Simulation summary

formula & space group & system & functional & remark & mean electron effective mass [m_e] \\
\hline
SnTiPb$_{2}$O$_{6}$ & Fm$\bar{3}$m, #225 & - & r2SCAN+rVV10 & - & 0.30 \\
CrMnLiF$_{6}$ & P$\bar{3}$1c, #163 & - & r2SCAN+U & - & 21.00 \\
C6H4AgN5 & #2 & - & r2SCAN+rVV10 & - & 6.00 \\
ZnMg$_{6}$O$_{7}$ & I4/mmm, #139 & - & TASK & - & 0.55 \\
C15H17NO2 & P-1 & - & r2SCAN+rVV10 & - & 13.00 \\
ZnAlAsSe & R3m & - & HSE06 with spin-orbit coupling where it matters, over all directions & - & 0.15 \\
Sc3WO7 & C2221 & - & r2SCAN+U & - & 1.50 \\
CdPb$_{2}$S$_{3}$ & Immm, #71 & - & GGA-PBEsol & doubtful & 0.19 \\
BiLi$_{2}$RbCl$_{6}$ & R$\bar{3}$, #148 & - & r2SCAN+rVV10 & - & 1.30 \\
RbLiHgF4 & P21/m & - & r²SCAN & - & 0.69 \\
Rb$_{2}$BaPt$_{2}$C$_{8}$N$_{8}$ & P4/mmm, #123 & - & r²SCAN & - & 0.51 \\
C$_{16}$H$_{11}$CdIN$_{2}$O & P$\bar{1}$, #2 & - & r2SCAN+rVV10 & - & 2.40 \\
Sr$_{6}$N$_{2}$Te$_{3}$ & I4/mmm, #139 & - & r2SCAN+rVV10 & - & 0.90 \\
ZnCa$_{3}$O$_{4}$ & Cmmm, #65 & - & r²SCAN & - & 0.38 \\
ordered Cs$_{1.5}$Rb$_{0.5}$NaAs & P3m1, #156 & - & MS-B86bl & - & 0.18 \\
TiSnO$_{3}$ & I4/m, #87 & - & r²SCAN & - & 1.08 \\
C$_{12}$H$_{12}$S$_{4}$ & P2$_{1}$/c, #14 & at p = 8 GPa & rVV10 & doubtful: the cell isn't fully relaxed & 3.69 \\
VTiF$_{6}$ & Fm$\bar{3}$m, #225 & - & r2SCAN+U & - & 4.30 \\
CoScCs$_{2}$Br$_{6}$ & P$\bar{3}$m1, #164 & - & LDA & - & 0.67 \\
SnMg$_{2}$Ge$_{2}$O$_{8}$ & C2/m, #12 & - & r²SCAN & - & 0.33 \\
K4IClBr2 & I-4 & - & HLE16 & - & 0.59 \\
zinc-blende aluminum nitride & - & at p = 3 GPa & r²SCAN & - & 0.37 \\
CaNaP & F$\bar{4}$3m, #216 & - & r²SCAN & - & 0.66 \\
Sb$_{3}$AsS$_{6}$ & P2$_{1}$/m, #11 & - & r2SCAN+D3(BJ) & - & 0.33 \\
SrAuSbTe3 & P21/m & - & GGA-PBEsol & - & 0.22 \\
VNa$_{2}$Cl$_{4}$ & Cmmm, #65 & - & r2SCAN+U & - & 3.20 \\
CeRbPo$_{2}$ & P6$_{3}$/mmc, #194 & - & r2SCAN+rVV10 & - & 20.00 \\
Li$_{2}$N$_{3}$Br & P4/mbm, #127 & - & mBEEF & - & 0.79 \\
Hg$_{2}$Mg$_{2}$CsAs$_{3}$ & P$\bar{4}$m2, #115 & - & r2SCAN+rVV10 & - & 0.11 \\
Cs2PbZn2Se4 & C2/m & - & r2SCAN+rVV10 & - & 0.47 \\
RbRh(PO4)2 & C2/m & - & r²SCAN & - & 3.30 \\
LuCaNaH$_{6}$ & P$\bar{6}$, #174 & - & AK13 & - & 1.10 \\